First-principles data

compound  space group  system  theory  result
BaB2Se4  Cc  Br on Se's site, site 4a at 0.1 0.22 0.53  HSE06 hybrid DFT  donor level (+1/0) above E_v 2.31 eV; donor level (+1/0) below E_c 0.62 eV; acceptor level (0/-1) above E_v 2.82 eV; acceptor level (0/-1) below E_c 0.10 eV
triclinic Zr13S24  No. 2  (113)-oriented surface, Zr7S12 termination above Zr6S12 and, on the other side, Zr6S12 termination above Zr7S12  r2SCAN meta-GGA  surface energy γ̄ (mean of top and bottom surfaces) 0.90 J/m2; mean tensile surface stress τ (in-plane average) -0.1 N/m